DFT results

- In$_3$Mg$_8$Pd$_2$ in No. 65: r2SCAN imaginary dielectric function ε$_2$ (interband only) at 3 eV 8.2, imaginary dielectric function ε$_2$ (interband only) at 5 eV 2.3
- Bi$_2$CaMn$_2$ in No. 11, (100) surface plane, outermost layer Ca, subsurface 2 Bi: r2SCAN γ$_{surf}$ 0.70 J/m^2
- F$_6$K$_2$Re in No. 164: r2SCAN calculated energy band gap 2.63 eV
- CsBiMn2I8 in R-3: r2SCAN+U+rVV10 E$_{hull}$ 71 meV/atom, theoretical density 4.83 g/cm³, spin-orbit-corrected formation energy per atom -0.804 eV atom⁻¹
- NaBaP3O9 in P212121: r2SCAN+rVV10 cohesion energy 5.50 eV atom⁻¹
- Mg$_2$O$_7$Ta$_2$ in No. 2: r2SCAN shifted to the HSE06 gap long-wavelength limit of the optical refractive index n$_∞$ 1.90, high-frequency relative permittivity 3.61, n at 589 nm 1.94, long-wavelength Δn 0.044, Δn at 589 nm 0.048, Abbe number V$_d$ 38
- MgPt$_4$Ti$_2$Zn in No. 166: r2SCAN CIE L* 73, a* 1, yellowness (b*) 6, C* 6
- Br$_2$Cl$_4$HOs in No. 12, -3% biaxial strain in the (100) plane: HSE06+D3 lattice parameter along the a axis 6.733 Å, cell parameter along the b axis 10.70 Å, unit-cell edge length c 6.223 Å, theoretical density 3.969 g/cm³, mean nearest-neighbour (NN) spacing 2.052 Å, minimum first-shell distance around Cl 2.270 Å
- MoTe$_2$ in No. 11: r2SCAN+rVV10 average vibrational frequency of the molybdenum atoms 197 1/cm, average vibrational frequency of the tellurium atoms 125 1/cm
- GaPt$_2$Sc in No. 194: r2SCAN Fermi-level density of states g(E$_F$) in the presence of SOC 0.56 per eV per atom
- SrCuSeF in P4/nmm: r2SCAN electric field gradient (EFG) V$_{zz}$ at strontium nuclei 1.05 ×10²¹ V/m², asymmetry parameter η of the Sr EFG tensor 0.00, absolute value of the nuclear quadrupole coupling constant of strontium 7.75 MHz, highest nuclear quadrupole resonance frequency of strontium 1.29 MHz, electric field gradient (EFG) V$_{zz}$ at copper nuclei 0.039 ×10²¹ V/m², asymmetry parameter η of the Cu EFG tensor 0.00
- Al$_9$Rh$_2$Sc$_3$ in No. 71: r2SCAN ħω_p (intraband, unscreened) 3.05 eV, unscreened plasma energy (minimum over polarisation directions) 2.66 eV, energy of the lowest plasmon mode 15.77 eV, solar absorptance of an opaque sample 43 %, visible light transmittance of a 10 nm film 21 %, width of the hyperbolic region 0.00 eV